Simulation summary

PBEsol predicts that Cd4TeSe3 (space group P-43m) has a unit-cell volume (8 atoms) of 235.3 Å³ and a volume per atom of 29.42 Å³.
GFN1-xTB (tight binding) gives germanium a cell volume (8 atoms) of 195.1 Å³ and a volume per atom of 24.39 Å³.
PBE predicts that ordered NbW0.5Mo0.5 (space group Cmm2) has a unit cell volume (8 atoms) of 135.1 Å³ and a volume per atom of 16.89 Å³.
PBE+U predicts that K2FeSi2O6 (space group C2221) has a cell volume V (44 atoms) of 686.0 Å³.
SevenNet-l3i5 (machine-learned potential) predicts that Be5Fe2Al4 (space group C2/m) has a volume of the unit cell (22 atoms) of 249.5 Å³.
r²SCAN predicts that KTa2MoSi6N12 (space group P-62m) has a unit cell volume of 268.0 Å³ and a number of atoms in the cell of 22.
SevenNet-l3i5 (machine-learned potential) gives Cs2KZrOBr5 (space group I4mm) a unit cell volume (Z = 2) of 740.6 Å³.
r²SCAN+rVV10 gives C4H6EuN3O7 (space group P3221) a unit cell volume (63 atoms) of 639.5 Å³.
r²SCAN+D3(BJ) gives TaSn3SSe7 (space group Pm) a cell volume V of 306.6 Å³ and a number of formula units Z of 1.
r²SCAN+rVV10 gives C-type AlP3O9 (space group Cc) a volume of the unit cell (156 atoms) of 1758 Å³ and a volume per atom of 11.27 Å³.
r²SCAN predicts that LiBeBO3 (space group Cc) has a cell volume (24 atoms) of 190.6 Å³ and a volume per atom of 7.940 Å³.
HSE06 gives Cs2TeI4 (space group I4/mmm) a unit cell volume (14 atoms) of 778.2 Å³.
PET-OMat-S (machine-learned potential) gives zirconium disilicide (space group P6222) a unit-cell volume (Z = 3) of 151.0 Å³ and a volume per atom of 16.78 Å³.
r²SCAN predicts that In4AlPSb4 (space group R3m) has a volume of the conventional unit cell (hexagonal axes) of 962.6 Å³ and a number of atoms in the cell of 30.
SevenNet-l3i5 (machine-learned potential) predicts that LiZn2GaSe4 (space group I-42m) has a unit-cell volume (16 atoms) of 379.6 Å³.
PBE gives lead iodide (space group Cmce) a unit cell volume (Z = 4) of 606.1 Å³.
r²SCAN gives Sc4C5 (space group Pbam) a unit cell volume (18 atoms) of 231.1 Å³ and a volume per atom of 12.84 Å³.
HSE06+D3(BJ) gives NbSO (space group Pm) a unit cell volume of 95.08 Å³ and a number of atoms in the cell of 6.
r²SCAN gives BaPd2Bi (space group Pmmn) a volume of the conventional unit cell of 217.0 Å³ and a number of atoms in the cell of 8.
rVV10 predicts that ordered Nb2Te0.5Se0.5 (space group Imma) has a cell volume V (24 atoms) of 515.7 Å³.
r²SCAN predicts that Sc2Mg5In (space group Amm2) has a unit cell volume (16 atoms) of 357.3 Å³ and a volume per atom of 22.33 Å³.
SevenNet-l3i5 (machine-learned potential) predicts that Rh4Sb4SeS3 (space group R3) has a volume of the unit cell (hexagonal axes) of 693.7 Å³, a number of formula units Z of 3 and a volume per atom of 19.27 Å³.
PBEsol gives TaNb3Pt (space group Cm) a unit cell volume (Z = 2) of 170.0 Å³.
r²SCAN+rVV10 gives 2H-silver cobalt oxide (space group P63/mmc) a conventional cell volume of 86.00 Å³ and a number of formula units Z of 2.
LDA gives NiAs-type nickel(II) sulfide a cell volume V of 49.61 Å³, a number of formula units Z of 2 and a volume per atom of 12.40 Å³.
EAM (force field) predicts that CuAl3 (space group R-3m) (remark: doubtful: it relaxed to a cell whose proportions differ from the given one's by over 8%) has a volume of the conventional unit cell (hexagonal axes) of 186.4 Å³ and a number of formula units Z of 3.
HSE06 predicts that Fe2TcO5 (space group P-3c1) has a volume of the unit cell (Z = 6) of 492.5 Å³.
r²SCAN gives Ba3B2S6 (space group C2/c) a cell volume of 1181 Å³, a number of formula units Z of 4 and a volume per atom of 26.83 Å³.
LDA gives Ti4CN3 (space group Cmmm) a cell volume V (Z = 2) of 148.6 Å³ and a volume per atom of 9.289 Å³.
r²SCAN+D3(BJ) predicts that Sr2MoCdO6 (space group Fm-3m) has a cell volume (Z = 4) of 548.4 Å³.
PBE predicts that YGa (space group Cmcm) has a conventional cell volume (8 atoms) of 193.0 Å³.
PET-OMat-S (machine-learned potential) gives InGaAlN3 (space group P21) a unit cell volume of 151.0 Å³ and a number of formula units Z of 2.